Q: What does HSE06 give for Mg3Se2Te (Imm2)?
A: The lowest optical phonon at the zone centre (negative if imaginary) is 62.45 cm⁻¹.

Task: estimate the r2SCAN+rVV10 result for Au2Sn (P-3m1).
Answer: formation energy 0.0 eV/atom

Task: estimate the r2SCAN+rVV10 result for SrZnAsF (P4/nmm).
Answer: bulk modulus 63 GPa

Task: estimate the r²SCAN result for Li3Mn5Ni5Ge5 (C2).
Answer: shear modulus 60 GPa and Young's modulus 153 GPa